PBEsol+DMFT at 600 K gives MnV2S3 (R-3c) a smaller of the magnetic-ion shares of the valence and conduction band edge states in DMFT, taken as 0 when no gap exists or a wide band sets it of 67 %. BLYP gives Ag2Cu7 (P-31m) a density of electronic states g(E) within roughly 0.2 eV on either side of the Fermi level of 0.278 states/eV per atom. r²SCAN+rVV10 gives GdSbBr6 (C2) a monolayer electron affinity of 4.14 eV, a M_tot (monolayer) of 7 μB per formula unit, a layer thickness d (between outermost atomic centres) of 3.21 Å, a bulk interlayer spacing of 6.33 Å and a closest interlayer contact distance of 3.90 Å. r²SCAN+U gives MnSnI4 (C2/m) a magnetic moment of 0.00 μ_B/atom. HSE06 + SOC gives conduction-band electrons in Sr2YSbO6 (P21/c) a thermoelectric power (TEP) at 900 K with doping of 1e+18 per cubic centimetre of -562 μV K⁻¹, a thermoelectric power (TEP) at 900 K with doping of 1e+19 per cubic centimetre of -367 μV K⁻¹, a thermoelectric power (TEP) at 900 K with doping of 1e+20 per cubic centimetre of -200 μV K⁻¹ and a thermoelectric power (TEP) at 900 K with doping of 1e+21 per cubic centimetre of -103 μV K⁻¹. optB88-vdW gives Ir6Zn3Al2Ga (Immm) a density of electronic states g(E) within roughly 0.4 eV on either side of the Fermi level of 0.296 states/eV per atom. r2SCAN predicts that YMoN3(010) surface (C2/c) has an E_surf of 1.14 J m-2. r2SCAN predicts that ZrW7 (Im-3m) has a G of 127 GPa and a modulus of elasticity in tension of 332 GPa. r²SCAN+U gives Ba2CaPuO6 (C2/m) a zz component of the Ba electric-field-gradient tensor in its principal axis system of -5.82 ×10²¹ V/m², a Ba quadrupolar asymmetry parameter ηQ of 0.70, an absolute value of eQV_zz/h at the barium nucleus of 33.2 MHz, a position of the highest-frequency peak in the barium NQR spectrum of 17.9 MHz, a zz component of the Ca electric-field-gradient tensor in its principal axis system of -0.62 ×10²¹ V/m² and a Ca quadrupolar asymmetry parameter ηQ of 0.43. r2SCAN gives D022 hafnium trialuminide(101) surface (I4/mmm) (terminated by half a layer of Al over Al and Hf) a directionally averaged tensile surface stress of 1.3 N/m. r²SCAN+rVV10 with HSE06 band edges gives a germanium monosulfide (001)/yttrium dititanate (110) junction a valence band offset Ev(GeS) − Ev(Y2Ti2O7) of 3.23 eV and a conduction band offset Ec(GeS) − Ec(Y2Ti2O7) of 0.419 eV. r2SCAN predicts that Sc3Pd2In3 (P-62m) has a V/N of 20.3 Å^3/atom. r²SCAN+U gives MnCr2O4 (Fd-3m) a G of 71 GPa and a modulus of elasticity in tension of 189 GPa. r2SCAN predicts that ordered Mg0.5Hg0.5S (R-3m) (remark: without LO-TO splitting) has a top zone-centre optical mode of 389 cm^-1. r²SCAN+U predicts that manganese aluminate spinel (Fd-3m) (temp. 300 K) has a frequency below which phonons contribute 50% of κL of 104 cm^-1 and a frequency below which phonons contribute 90% of κL of 317 cm^-1. r2SCAN predicts that CoNi2Zn4 (I4/mmm) has an electronic density of states at the Fermi level N(EF) of 0.37 per eV per atom.